First-principles data

When Cu<sub>3</sub>TaSe<sub>2</sub>Te<sub>2</sub> [No. 35] is calculated with rMS-RPBEl, the calculated band gap is 1.28 eV.

We ran r2SCAN+D3(BJ) on Mo2SeTe3 [Pm] (+3% uniaxial strain along [100]) and found that its calculated band gap is 0.00 eV.